{"compound": "monoclinic Y3IrI3", "space_group": "P2_1/m, monoclinic", "method": "r2SCAN+rVV10", "cell volume V (Z = 2) [Å³]": 445.2}
{"compound": "matlockite PbFCl", "space_group": "P4/nmm, tetragonal", "method": "SevenNet-0 (machine-learned potential)", "cell volume V [Å³]": 126.4, "number of atoms in the cell": 6}
{"compound": "EuCu", "space_group": "Pnma", "method": "r²SCAN", "cell volume V [Å³]": 198.3, "number of formula units Z": 4}
{"compound": "zinc-blende CdS", "space_group": "F-43m, cubic", "method": "optB86b-vdW", "cell volume V [Å³]": 201.8, "number of formula units Z": 4}